First-principles data

| crystal | symmetry | functional | remark | result |
|---|---|---|---|---|
| rhombohedral MgMn4S3Se2 | R3m | HSE12 | not the ground state | unit cell volume (hexagonal axes) 727.4 Å³; number of formula units Z 3 |
| monoclinic Ba4Ni3C5 | C2/m | r²SCAN | - | unit cell volume 481.2 Å³; number of formula units Z 2 |
| V2Ru | I4/mmm | HSE | - | unit cell volume (6 atoms) 77.80 Å³; volume per atom 12.97 Å³ |
| cubic Zn2Al | Fm-3m | MACE-MPA-0 (machine-learned potential) | - | unit cell volume (12 atoms) 219.1 Å³; volume per atom 18.26 Å³ |